HfAuAg (space group I4mm) / AM05 / cell volume (6 atoms): 106.7 Å³
Cu2Au3Ge (space group Cmmm) / hybrid DFT (HSE06) (remark: doubtful: it relaxed to a cell whose proportions differ from the given one's by over 8%) / cell volume: 188.5 Å³ / number of formula units Z: 2
Ti5TaOs4 (space group P4/mmm) / DFT (r2SCAN) / unit cell volume: 151.5 Å³ / number of formula units Z: 1
ZrTiSi4(BH4)8F16 (space group C222) / r2SCAN+rVV10 / cell volume V: 1345 Å³ / number of atoms in the cell: 124